First-principles data

| formula | space group | system | functional | result | expt. |
|---|---|---|---|---|---|
| B2Al4AsSb5 | P3m1 | - | DFT-r2SCAN | lowest optical phonon at the zone centre (negative if imaginary) 35.72 cm⁻¹ | - |
| WSi5C6 | P3m1 | - | DFT-PBEsol | lowest optical phonon at the zone centre (negative if imaginary) 73.64 cm⁻¹ | - |
| CsPdO6Br | P312 | - | SevenNet-l3i5 (machine-learned potential) | lowest optical phonon at the zone centre (negative if imaginary) 41.68 cm⁻¹ | - |
| V4Rh | I4/m | on the lattice of Ta4Rh | DFT-PBEsol | lowest optical phonon at the zone centre (negative if imaginary) 80.64 cm⁻¹ | - |
| Ti8PbGe3 | Imm2 | at 5 GPa | PET-MAD-S 1.6 (machine-learned potential) | lowest optical phonon at the zone centre (negative if imaginary) 84.65 cm⁻¹ | - |
| In3Ga2N4As | R3m | - | DFT-HSE06 | lowest optical phonon at the zone centre (negative if imaginary) 45.81 cm⁻¹ | - |
| BaScGeF | P4/nmm | on the lattice of BaAlGeF | DFT-PBEsol | lowest optical phonon at the zone centre (negative if imaginary) 82.89 cm⁻¹ | - |
| ZnSiN2 | I-42d | +1% biaxial strain in the (110) plane | DFT-PBEsol | lowest optical phonon at the zone centre (negative if imaginary) 175.4 cm⁻¹; mean electronic relative permittivity 5.298; long-wavelength refractive index (mean over directions) 2.302 | ZnSiN2 (Pna21): refractive index 2.18 (film, at 676.4 nm, in the basal plane, TM guided mode, assumed to be n_y) |